First-principles data

Crystal, Space group, Case, Functional, Remark, Substitution energy [eV]
orthorhombic MnAl₆, -, "point defect Pt_Mn, 1-in-6 replacement", r2SCAN, -, -1.65
KGaSb₄, Pnma, "point defect Zn_Ga, 1-in-8 replacement", LDA, doubtful: it includes the strain energy of another functional's geometry, 0.68
tantalum triselenide, P2₁/m, "point defect Mg_Ta (site 2 of 2), 1-in-8 replacement", r2SCAN, doubtful: it includes the strain energy of another functional's geometry, 1.72
orthorhombic SrCuO₂, -, "point defect Na_Sr, 1-in-8 replacement", N12, doubtful: it includes the strain energy of another functional's geometry, 2.90
zircon (ZrSiO₄), -, "point defect B_Si, 1-in-8 replacement", r²SCAN+D3(BJ)-ATM, -, 4.27
Mg2Y, I41/amd, "Ta substituting for Y, 1 in 8", r2SCAN, -, 1.93
Al5N3O3, Pmm2, "F substituting for O (2-fold site), 1 in 12", r²SCAN+D3(BJ), -, 1.90
niobium(II) sulfide, P3̄m1, "point defect Pb_Nb, 1-in-18 replacement", r²SCAN+SOC, doubtful: it includes the strain energy of another functional's geometry, 3.41